Al4CuIr2Pt [No. 21] by hybrid DFT (HSE06) → unit-cell volume 219.4 Å³, number of formula units Z 2
Au4InZn [No. 11] by DFT (r2SCAN) → unit cell volume (12 atoms) 215.5 Å³, volume per atom 17.96 Å³
BaFeGe2 [No. 12] by DFT (r2SCAN) → cell volume (16 atoms) 371.2 Å³
C4MoSi3 [No. 156] by DFT (r2SCAN) → volume of the conventional unit cell (8 atoms) 88.03 Å³
AuCu2In2NiTi2 [No. 115] by hybrid DFT (HSE06) → volume of the unit cell (8 atoms) 124.1 Å³, volume per atom 15.51 Å³
L12 CrPd3 by optB86b-vdW → unit cell volume (4 atoms) 58.10 Å³, volume per atom 14.53 Å³
CoGe2Ni3Si2 [No. 38] by SevenNet-0 (machine-learned potential) → cell volume 198.3 Å³, number of formula units Z 2
Co2Fe3Ni [No. 164] by DFT (r2SCAN) → conventional cell volume (Z = 1) 68.61 Å³
F6GeLiNa [No. 149] by PET-MAD-S 1.6 (machine-learned potential) → conventional cell volume 106.3 Å³, number of formula units Z 1, volume per atom 11.81 Å³
Au2CTi2 [No. 166] by vdW-DF3-opt2 → unit cell volume (hexagonal axes) 218.6 Å³, number of atoms in the cell 15
CuNi3Sn3 [No. 8] by MACE-MPA-0 (machine-learned potential) → unit-cell volume 235.9 Å³, number of atoms in the cell 14, volume per atom 16.85 Å³
Co3Mn [No. 123] by MEAM (force field) → cell volume 44.77 Å³, number of formula units Z 1
Co5La12Sb [No. 71] by DFT (r2SCAN) → volume of the unit cell (Z = 2) 1015 Å³
AsBF6 [No. 4] by r²SCAN+rVV10 → unit cell volume (16 atoms) 248.3 Å³
C2CdN4Zn [No. 10] by DFT (r2SCAN) → cell volume 95.31 Å³, number of formula units Z 1
Pb2S2SnTe [No. 71] by DFT (PBEsol) → volume of the conventional unit cell (12 atoms) 327.2 Å³
BaCdSe4Ti [No. 125] by DFT (PBEsol) → cell volume (Z = 2) 425.6 Å³
BePb2Se4Zn [No. 47] by vdW-DF2 → unit cell volume 222.7 Å³, number of formula units Z 1
half-Heusler PtSnTh by r²SCAN+rVV10 → volume of the conventional unit cell (12 atoms) 310.4 Å³, volume per atom 25.87 Å³
CoPRe [No. 62] by DFT (r2SCAN) → unit cell volume (12 atoms) 140.6 Å³
C6H13ClN2 [No. 36] by HSE06+D3(BJ) → unit-cell volume 719.7 Å³, number of formula units Z 4
AlO3V [No. 148] by CHGNet 0.3.0 (machine-learned potential) → cell volume V (hexagonal axes, Z = 6) 292.3 Å³
Mg4O30Zr13 [No. 2] by DFT (r2SCAN) → volume of the conventional unit cell (47 atoms) 545.2 Å³
GaNbSi [No. 43] by DFT (r2SCAN) → unit-cell volume 372.7 Å³, number of formula units Z 8